| formula | space group | functional | Eem(Mn²⁺) from r²SCAN+U [eV] |
|---|---|---|---|
| Ca3 Hf1 O9 Si2 | P2_1/c | r2SCAN+U, scaled to measurement | 2.10 |
| O3 Si1 Zn1 | Cmme | r2SCAN+U, scaled to measurement | 2.04 |